First-principles data

[AM05] rhombohedral RaSrSeTe (R3m): cell volume V (hexagonal axes, 12 atoms) = 453.5 Å³
[Stillinger-Weber (force field)] monoclinic ordered Cd₀.₇₅Zn₀.₂₅Te₀.₅Se₀.₅ (Pm): volume of the unit cell (8 atoms) = 234.8 Å³, volume per atom = 29.35 Å³
[SevenNet-l3i5 (machine-learned potential)] CsCl-type TiZn: volume of the unit cell = 31.18 Å³, number of formula units Z = 1
[PET-MAD-S 1.6 (machine-learned potential)] rock-salt VC (Fm-3m): volume of the unit cell (Z = 4) = 71.19 Å³
[HSE] trigonal Ga₂Se₃ (gallium(III) selenide) (P3₁): unit-cell volume = 381.1 Å³, number of atoms in the cell = 15
[GGA-PBEsol] orthorhombic TiCuAg₃Al (Amm2): volume of the unit cell (Z = 2) = 183.4 Å³, volume per atom = 15.28 Å³
[PET-OMat-S (machine-learned potential)] monoclinic Y₂Ag₂Te₃S (Cm): volume of the unit cell = 444.8 Å³, number of formula units Z = 2
[r²SCAN+rVV10] monoclinic NaHg₂F₆ (C2/m): unit cell volume = 287.6 Å³, number of formula units Z = 2
[MACE-MPA-0 (machine-learned potential)] tetragonal BiAg₂GaS₄ (I-4): volume of the conventional unit cell = 408.9 Å³, number of atoms in the cell = 16
[rev-vdW-DF2] monoclinic Ge₂SSe (P2₁/m): unit cell volume = 177.5 Å³, number of formula units Z = 2
[HSE] Li2InGaO4 (I-4): unit cell volume = 189.0 Å³, number of formula units Z = 2
[HSE06+D3] triclinic C₆H₁₆Ga₂Cl₄N₂ (P-1): cell volume (30 atoms) = 346.6 Å³
[r²SCAN] tetragonal Ti₃CrNi₁₂ (P4/mmm): cell volume (Z = 1) = 181.0 Å³
[rev-vdW-DF2] beta-arsenic telluride (R-3m): unit cell volume (hexagonal axes, Z = 3) = 423.6 Å³
[GGA-PBEsol] monoclinic InCoGaF₆ (C2): unit cell volume = 283.7 Å³, number of atoms in the cell = 18
[r²SCAN+U+rVV10] triclinic Ga₃TiO₆ (P-1): cell volume (Z = 2) = 216.0 Å³, volume per atom = 10.80 Å³